[r²SCAN] CrCsTe2 (No. 194): unit cell volume (8 atoms) = 263.0 Å³
[GGA-PBEsol] BiCr2IrO8 (No. 65): unit cell volume = 262.0 Å³, number of formula units Z = 2
[GGA-PBEsol] Ni5Mn (No. 65): unit cell volume = 127.9 Å³, number of formula units Z = 2
[PET-OMAD-S (machine-learned potential)] BiAuAs (No. 198): unit cell volume = 282.1 Å³, number of formula units Z = 4
[r2SCAN+rVV10] NbTa4CrB6 (No. 10): unit cell volume = 138.1 Å³, number of formula units Z = 1, volume per atom = 11.51 Å³
[r²SCAN] LiCsF2 (No. 15): unit cell volume = 566.4 Å³, number of formula units Z = 8
[r²SCAN] FeBaI4 (No. 121): unit cell volume (Z = 2) = 522.8 Å³, volume per atom = 43.57 Å³
[r²SCAN] CuSe2 (Pnnm): unit cell volume (6 atoms) = 117.3 Å³, volume per atom = 19.56 Å³